Simulation summary

FeCo in #187
functional: MEAM (force field)
remark: not the ground state
unit cell volume (2 atoms): 22.87 Å³

Rh4Fe3Sc in #123
functional: DFT (r2SCAN)
unit cell volume (Z = 1): 113.0 Å³

AlNi6 in #148
functional: PET-OMat-S (machine-learned potential)
unit cell volume (hexagonal axes): 233.8 Å³
number of formula units Z: 3
volume per atom: 11.13 Å³

MgRu in #187
functional: PET-MAD-S 1.6 (machine-learned potential)
unit cell volume (2 atoms): 30.07 Å³

Zn2CdSe3 in #44
functional: DFT (r2SCAN)
unit cell volume: 295.2 Å³
number of formula units Z: 2

Al2CrMoO6 in R3
functional: hybrid DFT (HSE06)
unit cell volume (hexagonal axes, Z = 3): 285.0 Å³

InAl2Rh in #119
functional: DFT (LDA)
unit cell volume (8 atoms): 124.6 Å³

AgCu72Si23 in #187
functional: DFT (r2SCAN)
unit cell volume (Z = 1): 1122 Å³

delta-Pd2Al3 in P-3m1
functional: DFT (PBEsol)
unit cell volume (5 atoms): 78.87 Å³

Ni3ScSi2 in #59
functional: DFT (r2SCAN)
unit cell volume (Z = 6): 468.0 Å³

CuCaAs in #62
functional: DFT (r2SCAN)
unit cell volume: 458.2 Å³
number of formula units Z: 8

half-Heusler ScAuSn in F-43m
functional: DFT (LDA)
unit cell volume (Z = 4): 256.9 Å³
volume per atom: 21.41 Å³

RbAuSeTe2 in C2/c
functional: MACE-MPA-0 (machine-learned potential)
unit cell volume: 743.3 Å³
number of atoms in the cell: 20

Al3PAs2 in #164
functional: GFN1-xTB (tight binding)
unit cell volume: 100.2 Å³
number of formula units Z: 1

open-framework Si (Si24) in #63
functional: PET-OMat-S (machine-learned potential)
unit cell volume: 528.4 Å³
number of atoms in the cell: 24

NbHfSrKO6 in #216
functional: SOGGA11
unit cell volume (40 atoms): 550.3 Å³
volume per atom: 13.76 Å³